KMnThS3 (Cmcm); r2SCAN+rVV10; site-resolved magnetic moment (Mn): 3.65 μB; site-resolved magnetic moment (Th): -0.06 μB
SrGe(PO4)2 (C2/c); r²SCAN; hole effective mass at 28° from the c* axis: 1.4 m_e; effective hole mass parallel to b: 1.8 m_e; effective mass of holes at 28° to the a-axis: 10 m_e
film of cubic BP (110) on hexagonal BeO (11-20); r2SCAN+rVV10 with HSE06 band edges; VBM of BP relative to BeO: 2.73 eV; CBM of BP relative to BeO: -4.91 eV
ScNiPtAl (F-43m); r²SCAN; Sc 3d partial density of states at the Fermi level per eV per Sc atom: 0.32; Ni 3d partial density of states at the Fermi level per eV per Ni atom: 0.43; Pt 5d partial density of states at the Fermi level per eV per Pt atom: 0.20; Al 3p partial density of states at the Fermi level per eV per Al atom: 0.24